Within r2SCAN, monoclinic LiBa₂B₅O₁₀ (space group P2₁/m) is found to have an average phonon frequency of the Li atoms of 473 cm-1, an average phonon frequency of the Ba atoms of 97 cm-1, an average phonon frequency of the B atoms of 890 cm-1 and an average phonon frequency of the O atoms of 535 cm-1.